First-principles data

r²SCAN run on Ga1 S6 Sc3 (Cmc21, no. 36) finished: elastic constant (C44) = 26.4 GPa, elastic constant (C55) = 31.7 GPa, elastic constant (C66) = 22.3 GPa